DFT results

LuPrO3 perovskite by DD-RSH-CAM (remark: 4f levels left out) -> calculated minimum direct energy gap less the fundamental gap with the dielectric-dependent range-separated hybrid DD-RSH-CAM 0.00 eV
(NH4)2Cd(NH3)2(C2O4)Cl2 [P-1] by DD-RSH-CAM with spin-orbit coupling -> calculated minimum direct energy gap less the fundamental gap with the dielectric-dependent range-separated hybrid DD-RSH-CAM 0.34 eV